Computed values

Hf6MoSi (Pm-3, No. 200); MS-PBEl; conventional cell volume 155.9 Å³; number of atoms in the cell 8; volume per atom 19.48 Å³
Zr3TiSe2Te6 (P2/m); r²SCAN+D3(BJ); cell volume V (12 atoms) 346.4 Å³
orthorhombic CsPbBr3; optB88-vdW (remark: it relaxed far from the starting structure); conventional cell volume 793.2 Å³; number of atoms in the cell 20
Ni3O (P6322); DFT (LDA) (remark: doubtful); volume of the conventional unit cell (Z = 2) 76.76 Å³
TiRu2PtAl2 (Cmmm, No. 65); r²SCAN+SOC; unit-cell volume 166.9 Å³; number of atoms in the cell 12
Pb15CoS48 (Cm); r²SCAN+rVV10; cell volume V (128 atoms) 3292 Å³
Sr2Ir2Zn (Immm, No. 71); DFT (r2SCAN); unit cell volume 227.7 Å³; number of atoms in the cell 10; volume per atom 22.77 Å³
MoFe2B4 (Immm, No. 71); CHGNet 0.3.0 (machine-learned potential); unit cell volume (14 atoms) 116.5 Å³
NaSrSb (F-43m); hybrid DFT (HSE06); cell volume (12 atoms) 445.0 Å³
Pt2AgGa (P4/mmm); DFT (PBEsol); conventional cell volume (Z = 1) 60.32 Å³
Th2FeC2 (I4/mmm, No. 139); DFT (r2SCAN); cell volume V 180.3 Å³; number of formula units Z 2; volume per atom 18.03 Å³
B2AsP (P-4m2, No. 115); AM05; unit-cell volume 50.13 Å³; number of atoms in the cell 4